Computed values

When hexagonal diamond Si (space group P6<sub>3</sub>/mmc, #194) is calculated with AM05, the unit cell volume (4 atoms) is 80.24 Å³.
We ran r²SCAN on BaS<sub>5</sub>Th (space group Pmmm, #47) and found that its unit cell volume is 175.1 Å³ and its number of formula units Z is 1.